DFT results

Al₄Mg₂Sr₃ in C2/m, no. 12
functional: DFT (r2SCAN)
volume of the conventional unit cell (18 atoms): 518.9 Å³

NiHf₄B in P2/m, no. 10
functional: DFT (r2SCAN)
volume of the conventional unit cell (24 atoms): 413.8 Å³

TaBaKSe₄ in P2₁/m, no. 11
functional: DFT-PBE
volume of the conventional unit cell: 490.6 Å³
number of formula units Z: 2

MgZnCd2Te4 in Pm
functional: DFT (r2SCAN)
volume of the conventional unit cell (8 atoms): 265.2 Å³
volume per atom: 33.14 Å³

Gd₃WO₉B in P6₃, no. 173
functional: DFT (r2SCAN)
volume of the conventional unit cell (28 atoms): 343.0 Å³

C₆H₉GaF₃NO in P2₁/c, no. 14
functional: HSE06+D3(BJ)
volume of the conventional unit cell: 836.0 Å³
number of formula units Z: 4

InPt₆Sc in P4/mmm, no. 123
functional: DFT (r2SCAN)
volume of the conventional unit cell: 127.7 Å³
number of formula units Z: 1

ZnBeSe₂ in P3m1, no. 156
functional: PET-OMat-S+D3(BJ) (machine-learned potential)
volume of the conventional unit cell (Z = 1): 78.54 Å³

InSiO₃ in P3̄1m, no. 162
functional: hybrid DFT (HSE06)
volume of the conventional unit cell (10 atoms): 134.8 Å³

TiScSi in P6̄2m, no. 189
functional: DFT (r2SCAN)
volume of the conventional unit cell (9 atoms): 161.6 Å³

zinc-blende CdS in F-43m
functional: r2SCANh
volume of the conventional unit cell (Z = 4): 202.4 Å³
volume per atom: 25.30 Å³

Rh2AgGa3 in P4/mmm
functional: SevenNet-l3i5 (machine-learned potential)
remark: doubtful: it relaxed to a cell whose proportions differ from the given one's by over 8%
volume of the conventional unit cell (Z = 1): 93.03 Å³

alpha-Fe2O3 in R-3c
functional: r2SCAN+rVV10
volume of the conventional unit cell (hexagonal axes): 296.7 Å³
number of atoms in the cell: 30
volume per atom: 9.890 Å³

GaAlK₂Te₄ in I4̄2m, no. 121
functional: r2SCAN+D3(BJ)-ATM
volume of the conventional unit cell: 508.2 Å³
number of formula units Z: 2

Zn₃Ca₂Sr₂ in R3̄m, no. 166
functional: DFT-PBEsol
volume of the conventional unit cell (hexagonal axes): 618.6 Å³
number of atoms in the cell: 21

TiNb2WMoTc2 in Pnma
functional: DFT (r2SCAN)
volume of the conventional unit cell (Z = 4): 444.4 Å³